Calculated properties

amorphous HfSiO4, S on O's site, mean over sites by HSE06 (remark: this method missed its lab check; a learned potential made the glass; only 3 of 6 sites gave a value) → vertical transition level (+2 → +1) relative to the valence band maximum 5.35 eV, unrelaxed charge transition level, energy below E_CBM, +2 → +1 in the +2 geometry 0.54 eV